Calculated properties

| Crystal | Symmetry | Functional | Elastic stiffness constant C11 [GPa] | Elastic stiffness constant C12 [GPa] | Elastic stiffness constant C13 [GPa] | Elastic stiffness constant C22 [GPa] | Elastic stiffness constant C23 [GPa] | Elastic stiffness constant C33 [GPa] |
|---|---|---|---|---|---|---|---|---|
| NiInGaO4 | Imma | r2SCAN+U | 290 | 121 | 145 | 311 | 149 | 275 |